DFT results

TiTaMo4 (Amm2) by PBE -> conventional cell volume 193.8 Å³, number of atoms in the cell 12
tetragonal KRh2Te2 (I4/mmm, no. 139) by r2SCAN+rVV10 -> unit cell volume 244.4 Å³, number of formula units Z 2
Ag2ZnTiTe4 (I-42m) by r²SCAN -> conventional cell volume 493.1 Å³, number of formula units Z 2
orthorhombic MgSc3N (Cmmm, no. 65) by r²SCAN -> volume of the conventional unit cell (Z = 4) 374.1 Å³, volume per atom 18.70 Å³
tetragonal FePt2Ni9 (P4/mmm, no. 123) by CHGNet 0.3.0 (machine-learned potential) -> volume of the conventional unit cell 140.8 Å³, number of formula units Z 1
rhombohedral Al2Se2Te (R-3m, no. 166) by PBE+D3(BJ) -> cell volume (hexagonal axes, Z = 3) 341.5 Å³
K2AuInBr6 (Fm-3m) by PET-OMAD-S (machine-learned potential) -> volume of the conventional unit cell (Z = 4) 1266 Å³, volume per atom 31.66 Å³
orthorhombic Ni2Mn3O8 (Pmn2_1, no. 31) by r²SCAN -> unit cell volume 255.1 Å³, number of atoms in the cell 26
hexagonal niobium mononitride (NbN) (P-62m, no. 189) by PBEsol -> unit-cell volume (6 atoms) 67.48 Å³
monoclinic Sn2SiGe3 (Cm, no. 8) by PET-OMAD-S (machine-learned potential) -> unit cell volume (12 atoms) 310.0 Å³
hcp Tc (P63/mmc) by PET-OMAD-S (machine-learned potential) -> unit cell volume (2 atoms) 27.99 Å³
trigonal ScGaTeO6 (P321, no. 150) by r2SCAN+rVV10 -> volume of the unit cell (27 atoms) 297.5 Å³
monoclinic Tl5Cl2Br3 (C2/m, no. 12) by r2SCAN+rVV10 -> cell volume V 686.6 Å³, number of formula units Z 2, volume per atom 34.33 Å³
Ra2Si (Pnma) by HSE06 -> conventional cell volume 508.0 Å³, number of formula units Z 4
orthorhombic GeSiO4 (Cmmm, no. 65) by r²SCAN -> cell volume V 102.3 Å³, number of formula units Z 2
hexagonal NbAu2 (P6/mmm, no. 191) by rev-vdW-DF2 -> unit-cell volume 51.69 Å³, number of atoms in the cell 3
Hf3GeB5 (P-6m2) by PBE -> unit cell volume 207.5 Å³, number of atoms in the cell 18
tetragonal Rb2TlNpF8 (I-4m2, no. 119) by r2SCAN+U -> conventional cell volume 457.0 Å³, number of atoms in the cell 24, volume per atom 19.04 Å³
monoclinic Li4LaNbN4 (P2/m, no. 10) by PET-OMat-S (machine-learned potential) -> unit cell volume 115.0 Å³, number of formula units Z 1, volume per atom 11.50 Å³
orthorhombic Sc9S2 (Cmc2_1, no. 36) by r²SCAN -> volume of the unit cell (Z = 8) 1866 Å³, volume per atom 21.20 Å³
delta2-molybdenum mononitride by CHGNet 0.3.0 (machine-learned potential) -> unit cell volume (4 atoms) 40.66 Å³
rhombohedral MgZnHg6SeSTe6 (R3m, no. 160) by PBEsol -> unit-cell volume (hexagonal axes) 1511 Å³, number of formula units Z 3, volume per atom 31.49 Å³
Y5Pd4Ge6 (Immm) by r²SCAN -> conventional cell volume 591.3 Å³, number of formula units Z 2
rhombohedral Ag2Cu4Al (R3m, no. 160) by PBEsol -> volume of the conventional unit cell (hexagonal axes) 285.0 Å³, number of atoms in the cell 21
tetragonal Ca2MgGa7 (P-4m2, no. 115) by r²SCAN -> volume of the conventional unit cell 201.9 Å³, number of formula units Z 1, volume per atom 20.19 Å³
monoclinic Nb4Au (C2/m, no. 12) by r2SCAN+rVV10 -> cell volume (10 atoms) 176.0 Å³, volume per atom 17.60 Å³
orthorhombic aluminum monoselenide (AlSe) (Pnnm, no. 58) by mBEEF -> unit cell volume 215.3 Å³, number of atoms in the cell 8, volume per atom 26.92 Å³
tetragonal GaPSe4 (P-42c, no. 112) by PET-OMat-S+D3(BJ) (machine-learned potential) (remark: doubtful: it relaxed to a cell whose proportions differ from the given one's by over 8%) -> unit-cell volume 324.1 Å³, number of atoms in the cell 12
tetragonal Nb4Ag (I4/m, no. 87) by r2SCAN+SOC -> cell volume (10 atoms) 180.8 Å³
tetragonal Sr3CaS4 (P4/mmm, no. 123) by LDA -> conventional cell volume 199.0 Å³, number of formula units Z 1
tetragonal iron tellurate (Fe2TeO6) (P4_2/mnm, no. 136) by r²SCAN -> unit cell volume 194.7 Å³, number of formula units Z 2
Sc2N (I41/amd) by r²SCAN -> cell volume 191.6 Å³, number of atoms in the cell 12, volume per atom 15.97 Å³